At the r2SCAN+rVV10 level, a-(SiO2)0.81(Al2O3)0.125(B2O3)0.065 (remark: a learned potential made the glass) shows a harmonic c_V at 100 K of 0.269 kJ/(kg K), a harmonic c_V at 150 K of 0.423 kJ/(kg K), a harmonic c_V at 200 K of 0.555 kJ/(kg K), a harmonic c_V at 250 K of 0.665 kJ/(kg K), a harmonic c_V at 300 K of 0.758 kJ/(kg K) and a harmonic c_V at 400 K of 0.900 kJ/(kg K). At the r2SCAN+U level, NaCuVF7 (space group C2/c) shows a net magnetic moment μ of 0.00 Bohr magnetons per atom.